Within r2SCAN with HSE06 band edges, CaAu5 on InAlAs2(001) (remark: this method failed its lab check) is found to have a Schottky barrier to the conduction band of 0.54 eV and a Schottky barrier to the valence band of 0.82 eV.

Al1 Li4 O6 Tc1 (space group No. 5) was studied in DFT (r2SCAN), where its Bader partial charge averaged over Li sites equals 0.90 e, its Bader partial charge averaged over Al sites equals 2.58 e, its Bader partial charge averaged over Tc sites equals 2.29 e and its Bader partial charge averaged over O sites equals -1.41 e.

Ag6 Ba1 Se4 (space group No. 187) was studied in DFT (r2SCAN), where its ε′(633 nm) equals 11 and its imaginary permittivity ε″ at 633 nm equals 3.9.

Within r2SCAN+rVV10, Sr4AsNTe (space group Cmcm) is found to have a 11 component of the elastic stiffness tensor in Voigt notation of 87.5 GPa, a 12 component of the elastic stiffness tensor in Voigt notation of 22.5 GPa, a 13 component of the elastic stiffness tensor in Voigt notation of 28.3 GPa, a 22 component of the elastic stiffness tensor in Voigt notation of 91.3 GPa, a 23 component of the elastic stiffness tensor in Voigt notation of 25.2 GPa and a 33 component of the elastic stiffness tensor in Voigt notation of 86.2 GPa.

Cr4 S8 Si1 (space group No. 216) was studied in hybrid DFT (HSE06), where its calculated energy gap equals 1.83 eV.

Ba8SrGa2 (space group C2/m) was studied in DFT (r2SCAN), where its shear modulus equals 6.6 GPa, its modulus of elasticity equals 16.6 GPa, its Poisson's ratio ν equals 0.26, its D_calc equals 3.90 g/cc, its hydrostatic bulk modulus equals 11.3 GPa and its universal anisotropy factor AU equals 0.91.

Within DFT (r2SCAN), α-Y2Si2O7 (space group P-1) is found to have a per-axis rms displacement of Y atoms from equilibrium at 298 K of 0.074 angstrom, a per-axis rms displacement of Si atoms from equilibrium at 298 K of 0.064 angstrom and a per-axis rms displacement of O atoms from equilibrium at 298 K of 0.085 angstrom.

Br4 Cl2 Pu1 Rb2 (space group No. 12) was studied in r2SCAN+U, where its NN Pu–Cl separation equals 2.59 angstrom, its NN Pu–Br separation equals 2.77 angstrom and its NN Rb–Cl separation equals 3.36 angstrom.